TaFe$_{4}$Rh (F-43m) / r2SCAN / energy above the convex hull: 67 meV/atom / cohesion energy: 5.46 eV per atom / density of states at the Fermi energy: 1.09 per eV per atom / unenhanced Sommerfeld coefficient γ: 15.36 mJ/(mol K²) / crystallographic density D$_{x}$: 10.86 g/cm^3 / heat of formation with spin-orbit effects included: -0.115 eV per atom
Ba$_{3}$BiO (Pm-3m) / r²SCAN+rVV10 / vib. entropy (50 K): 50.5 J/(mol K) / vib. entropy (100 K): 110.5 J/(mol K) / vib. entropy (200 K): 186.5 J/(mol K) / vib. entropy (298 K): 234.0 J/(mol K) / vib. entropy (600 K): 320.0 J/(mol K) / vib. entropy (1000 K): 383.5 J/(mol K)
C14 Laves phase LuRe$_{2}$ / r2SCAN / energy above the convex hull: 0.0 meV/atom / cohesion energy: 6.82 eV per atom / density of states at the Fermi energy: 0.68 per eV per atom / unenhanced Sommerfeld coefficient γ: 4.77 mJ/(mol K²) / crystallographic density D$_{x}$: 16.92 g/cm^3 / heat of formation with spin-orbit effects included: -0.358 eV per atom
ZrTi2AgN (P4/mmm) / r2SCAN / energy above the convex hull: 75 meV/atom / cohesion energy: 5.39 eV per atom / density of states at the Fermi energy: 0.43 per eV per atom / unenhanced Sommerfeld coefficient γ: 5.05 mJ/(mol K²) / crystallographic density D$_{x}$: 6.66 g/cm^3
Zr$_{3}$C$_{2}$Bi (P6$_{3}$/mmc) / r2SCAN / energy above the convex hull: 0.0 meV/atom / cohesion energy: 6.62 eV per atom / density of states at the Fermi energy: 0.32 per eV per atom / unenhanced Sommerfeld coefficient γ: 4.50 mJ/(mol K²) / crystallographic density D$_{x}$: 8.33 g/cm^3 / heat of formation with spin-orbit effects included: -0.847 eV per atom
Ba$_{2}$Ag$_{5}$Ge$_{3}$ (P-4m2) / r2SCAN / energy above the convex hull: 126 meV/atom / cohesion energy: 3.25 eV per atom / density of states at the Fermi energy: 0.35 per eV per atom / unenhanced Sommerfeld coefficient γ: 8.3 mJ/(mol K²) / crystallographic density D$_{x}$: 7.14 g/cm^3
BaGaSnH (P3m1) / r2SCAN / vib. entropy (50 K): 21.2 J/(mol K) / vib. entropy (100 K): 55.2 J/(mol K) / vib. entropy (200 K): 101.2 J/(mol K) / vib. entropy (298 K): 131.6 J/(mol K) / vib. entropy (600 K): 191.2 J/(mol K) / vib. entropy (1000 K): 239.2 J/(mol K)
arsenopyrite-type FeAsSe / r2SCAN / vib. entropy (50 K): 3.0 J/(mol K) / vib. entropy (100 K): 17.4 J/(mol K) / vib. entropy (200 K): 50.7 J/(mol K) / vib. entropy (298 K): 76.2 J/(mol K) / vib. entropy (600 K): 125.7 J/(mol K) / vib. entropy (1000 K): 163.2 J/(mol K)